First-principles data

Within r2SCAN+rVV10, hexagonal SnAgLa3Se7 [P63] is found to have an rms vibrational amplitude of silver in the c direction at 298 K of 0.185 Å, a r.m.s. amplitude of thermal vibration of Ag transverse to the c-axis at T = 298 K of 0.104 Å, an rms vibrational amplitude of lanthanum in the c direction at 298 K of 0.099 Å, a r.m.s. amplitude of thermal vibration of La transverse to the c-axis at T = 298 K of 0.094 Å, an rms vibrational amplitude of tin in the c direction at 298 K of 0.083 Å and a r.m.s. amplitude of thermal vibration of Sn transverse to the c-axis at T = 298 K of 0.106 Å.
cubic CoAsS [P213] was studied in DFT-r2SCAN, where its one-dimensional rms displacement of Co atoms at 0 K equals 0.035 Å, its one-dimensional rms displacement of As atoms at 0 K equals 0.034 Å and its one-dimensional rms displacement of S atoms at 0 K equals 0.042 Å.
rhombohedral FeCuO3 [R-3] was studied in r2SCAN+U, where its K0 equals 207 GPa.
orthorhombic CdCa2P2 [Cmc21] was studied in DFT-r2SCAN, where its electron–LO-phonon coupling constant αe equals 0.899, its binding energy of the electron polaron equals 33 meV, its electron-polaron mass m_pol equals 0.54 m₀, its dimensionless Fröhlich hole–phonon coupling constant equals 0.845, its polaron binding energy for holes equals 31 meV and its h⁺ polaron eff. mass equals 0.51 m₀.